Calculated properties

Rb4MgPu3O12 [Im-3m, No. 229] was studied in r2SCAN shifted to the HSE06 gap, where its direct absorption at 589 nm equals 0.00 per μm and its efficiency of an ideal solar cell 0.5 μm thick by direct absorption equals 14.6 %.